formula; space group; method; lead of the best antiparallel order over parallel spins by the RPA [meV per magnetic atom]
NbV₃O₈; Cm, no. 8; derived from the RPA on the spins' coupling (on r2SCAN+U's orbitals); 8